Calculated properties

Task: estimate the r²SCAN result for PdF2-type MgF₂.
Answer: Bader volume averaged over Mg sites 4.6 Å3 and Bader volume averaged over F sites 12.7 Å3

Q: What does r²SCAN give for MoV₂Hf (space group Immm)?
A: The Bader volume averaged over Hf sites is 15.7 Å3, the Bader volume averaged over V sites is 14.3 Å3 and the Bader volume averaged over Mo sites is 21.3 Å3.

Q: What does r²SCAN give for TiV3C (space group Pnma)?
A: The Bader volume averaged over Ti sites is 11.6 Å3, the Bader volume averaged over V sites is 12.4 Å3 and the Bader volume averaged over C sites is 11.3 Å3.

Task: estimate the r2SCAN+rVV10 result for C₆H₃KN₈O₉ (space group P-1).
Answer: Bader volume averaged over K sites 19.6 Å3, Bader volume averaged over C sites 7.9 Å3, Bader volume averaged over O sites 15.8 Å3, Bader volume averaged over N sites 9.9 Å3 and Bader volume averaged over H sites 2.2 Å3

Q: What does r²SCAN give for Ga₁₀Hf₁₁ (space group I4/mmm)?
A: The Bader volume averaged over Hf sites is 16.1 Å3 and the Bader volume averaged over Ga sites is 21.2 Å3.

Q: What does r²SCAN give for La6TiGe2S14 (space group P3)?
A: The Bader volume averaged over La sites is 20.8 Å3, the Bader volume averaged over Ti sites is 11.1 Å3, the Bader volume averaged over Ge sites is 12.1 Å3 and the Bader volume averaged over S sites is 27.6 Å3.

Task: estimate the r²SCAN result for Mn₁₂Mg₂P₇ (space group P-6).
Answer: Bader volume averaged over Mg sites 5.8 Å3, Bader volume averaged over Mn sites 11.3 Å3 and Bader volume averaged over P sites 18.9 Å3

Q: What does r2SCAN+rVV10 give for GaCsS₂-mC16?
A: The Bader volume averaged over Cs sites is 38.6 Å3, the Bader volume averaged over Ga sites is 12.2 Å3 and the Bader volume averaged over S sites is 34.8 Å3.